{"compound": "Sr3Pa2ZrN6", "space_group": "C2/m", "method": "DFT (r2SCAN)", "interband contribution to ε2 at 3 eV": 3.7, "interband contribution to ε2 at 5 eV": 6.5}
{"compound": "ScTi2AlC", "space_group": "P4/mmm", "method": "DFT (r2SCAN)", "interband contribution to ε2 at 0.5 eV": 3.9, "interband contribution to ε2 at 0.75 eV": 7.8, "interband contribution to ε2 at 1 eV": 9.5, "interband contribution to ε2 at 1.25 eV": 11, "interband contribution to ε2 at 1.5 eV": 14, "interband contribution to ε2 at 2 eV": 22}